{"compound": "Cl₂HgSSb₂Se", "space_group": "#8", "system": "-1% biaxial strain parallel to (100)", "method": "HSE06", "longest center-to-vertex distance in the Hg coordination polyhedron [Å]": 3.883}